- HoCuSb2 [P4/nmm]: DFT (r2SCAN) electron phonon coupling lambda 0.42, three lowest branches share of lambda 30 %, superconducting temperature without 4f moments 0.21 K, superconducting temperature anisotropic without 4f moments 0.34 K, superconducting temperature by McMillan's formula without 4f moments 0.26 K, superconducting temperature by Allen and Dynes formula without 4f moments 0.27 K
- LaSn [#63]: DFT (r2SCAN) electron phonon coupling lambda 0.37, three lowest branches share of lambda 40 %, superconducting temperature 0.00 K, superconducting temperature anisotropic 0.12 K, Sommerfeld coefficient with phonon enhancement 4.6 mJ/(K² mol of formula units), states of both spins at Fermi level 0.72 per eV per atom
- InTi4N3 [#194]: DFT (r2SCAN) electron phonon coupling lambda 0.20, three lowest branches share of lambda 5 %, superconducting temperature 0.00 K, superconducting temperature anisotropic 0.00 K, Sommerfeld coefficient with phonon enhancement 4.7 mJ/(K² mol of formula units), states of both spins at Fermi level 0.21 per eV per atom
- Hf3B4 [Immm]: PBEsol with spin–orbit coupling electron phonon coupling lambda 0.26, three lowest branches share of lambda 31 %, superconducting temperature 0.00 K, superconducting temperature anisotropic 0.00 K, Sommerfeld coefficient with phonon enhancement 7.1 mJ/(K² mol of formula units), states of both spins at Fermi level 0.34 per eV per atom
- Sc2Pt [#62]: PBEsol with spin–orbit coupling electron phonon coupling lambda 0.50, three lowest branches share of lambda 23 %, superconducting temperature 0.85 K, superconducting temperature anisotropic 0.98 K, superconducting temperature by McMillan's formula 1.0 K, superconducting temperature by Allen and Dynes formula 1.1 K
- padmaite (BiPdSe): DFT (r2SCAN) electron phonon coupling lambda 0.40, three lowest branches share of lambda 10 %, superconducting temperature 0.21 K, superconducting temperature anisotropic 0.23 K, superconducting temperature by McMillan's formula 0.25 K, superconducting temperature by Allen and Dynes formula 0.25 K; vs expt.: superconducting temperature = 1 K
- Zr3Ni4Ge4 [#71]: DFT (r2SCAN) electron phonon coupling lambda 0.21, three lowest branches share of lambda 17 %, superconducting temperature 0.00 K, superconducting temperature anisotropic 0.00 K, Sommerfeld coefficient with phonon enhancement 9.5 mJ/(K² mol of formula units), states of both spins at Fermi level 0.30 per eV per atom
- L21 Ni2ZrSn: PBEsol with spin–orbit coupling electron phonon coupling lambda 0.73, three lowest branches share of lambda 73 %, superconducting temperature 2.6 K, superconducting temperature anisotropic 2.6 K, superconducting temperature by McMillan's formula 2.9 K, superconducting temperature by Allen and Dynes formula 3.0 K
- Y3Ni6Ga2 [#229]: DFT (r2SCAN) electron phonon coupling lambda 0.40, three lowest branches share of lambda 6 %, superconducting temperature 0.31 K, superconducting temperature anisotropic 0.42 K, superconducting temperature by McMillan's formula 0.34 K, superconducting temperature by Allen and Dynes formula 0.35 K
- B19 MoPt: PBEsol with spin–orbit coupling electron phonon coupling lambda 0.49, three lowest branches share of lambda 25 %, superconducting temperature 1.4 K, superconducting temperature anisotropic 1.6 K, superconducting temperature by McMillan's formula 1.5 K, superconducting temperature by Allen and Dynes formula 1.5 K
- HfNi4As2 [#136]: DFT (r2SCAN) electron phonon coupling lambda 0.45, three lowest branches share of lambda 15 %, superconducting temperature 0.60 K, superconducting temperature anisotropic 0.75 K, superconducting temperature by McMillan's formula 0.69 K, superconducting temperature by Allen and Dynes formula 0.71 K
- Sm3Rh2 [R-3]: DFT (r2SCAN) electron phonon coupling lambda 0.53, three lowest branches share of lambda 18 %, superconducting temperature without 4f moments 0.80 K, superconducting temperature anisotropic without 4f moments 0.84 K, superconducting temperature by McMillan's formula without 4f moments 0.91 K, superconducting temperature by Allen and Dynes formula without 4f moments 0.93 K
- Ti4GaN2 [Cmcm]: DFT (r2SCAN) electron phonon coupling lambda 0.31, three lowest branches share of lambda 16 %, superconducting temperature 0.00 K, superconducting temperature anisotropic 0.00 K, Sommerfeld coefficient with phonon enhancement 9.8 mJ/(K² mol of formula units), states of both spins at Fermi level 0.45 per eV per atom
- CoAl6Ge2 [#189]: DFT (r2SCAN) electron phonon coupling lambda 0.33, three lowest branches share of lambda 27 %, superconducting temperature 0.00 K, superconducting temperature anisotropic 0.11 K, Sommerfeld coefficient with phonon enhancement 4.8 mJ/(K² mol of formula units), states of both spins at Fermi level 0.17 per eV per atom
- Mg3Pd4Zn [#139]: DFT (r2SCAN) electron phonon coupling lambda 0.15, three lowest branches share of lambda 34 %, superconducting temperature 0.00 K, superconducting temperature anisotropic 0.00 K, Sommerfeld coefficient with phonon enhancement 4.9 mJ/(K² mol of formula units), states of both spins at Fermi level 0.22 per eV per atom
- HfAl4C4 [#164]: DFT (r2SCAN) electron phonon coupling lambda 0.26, three lowest branches share of lambda 23 %, superconducting temperature 0.00 K, superconducting temperature anisotropic 0.10 K, Sommerfeld coefficient with phonon enhancement 2.3 mJ/(K² mol of formula units), states of both spins at Fermi level 0.09 per eV per atom
- Ca2In [#62]: DFT (r2SCAN) electron phonon coupling lambda 0.32, three lowest branches share of lambda 29 %, superconducting temperature 0.00 K, superconducting temperature anisotropic 0.00 K, Sommerfeld coefficient with phonon enhancement 5.4 mJ/(K² mol of formula units), states of both spins at Fermi level 0.57 per eV per atom
- maldonite (Au2Bi): PBEsol with spin–orbit coupling electron phonon coupling lambda 0.56, three lowest branches share of lambda 35 %, superconducting temperature 0.67 K, superconducting temperature anisotropic 0.70 K, superconducting temperature by McMillan's formula 0.75 K, superconducting temperature by Allen and Dynes formula 0.77 K; vs expt.: superconducting temperature = 1.84 K (C15)
- La2PtAuAl6 [#99]: PBEsol with spin–orbit coupling electron phonon coupling lambda 0.37, three lowest branches share of lambda 18 %, superconducting temperature 0.15 K, superconducting temperature anisotropic 0.17 K, superconducting temperature by McMillan's formula 0.18 K, superconducting temperature by Allen and Dynes formula 0.18 K
- thiospinel nickel cobalt sulphide: DFT (r2SCAN) electron phonon coupling lambda 0.34, three lowest branches share of lambda 19 %, superconducting temperature 0.00 K, superconducting temperature anisotropic 0.11 K, Sommerfeld coefficient with phonon enhancement 10 mJ/(K² mol of formula units), states of both spins at Fermi level 0.47 per eV per atom
- NiAs-type NiBi [P63/mmc]: DFT (r2SCAN) electron phonon coupling lambda 0.35, three lowest branches share of lambda 36 %, superconducting temperature 0.00 K, superconducting temperature anisotropic 0.14 K, Sommerfeld coefficient with phonon enhancement 4.2 mJ/(K² mol of formula units), states of both spins at Fermi level 0.66 per eV per atom; vs expt.: superconducting temperature = 4.25 K (B8_1)
- La6Mg23As [#225]: DFT (r2SCAN) electron phonon coupling lambda 0.44, three lowest branches share of lambda 25 %, superconducting temperature 0.40 K, superconducting temperature anisotropic 0.40 K, superconducting temperature by McMillan's formula 0.50 K, superconducting temperature by Allen and Dynes formula 0.51 K
- Ba2Sb [#139]: DFT (r2SCAN) electron phonon coupling lambda 0.37, three lowest branches share of lambda 42 %, superconducting temperature 0.00 K, superconducting temperature anisotropic 0.21 K, Sommerfeld coefficient with phonon enhancement 4.2 mJ/(K² mol of formula units), states of both spins at Fermi level 0.43 per eV per atom
- ScTeS [#63]: PBEsol with spin–orbit coupling electron phonon coupling lambda 0.32, three lowest branches share of lambda 32 %, superconducting temperature 0.00 K, superconducting temperature anisotropic 0.00 K, Sommerfeld coefficient with phonon enhancement 3.0 mJ/(K² mol of formula units), states of both spins at Fermi level 0.32 per eV per atom